compound	symmetry	system	functional	work function Φ [eV]
Ag₃BiTe₄	No. 12	(100) slab, top layer half a layer of Ag, then Te	r²SCAN+rVV10	5.00
PbTh₂O₂	No. 164	(011̄2) slab	r2SCAN	3.08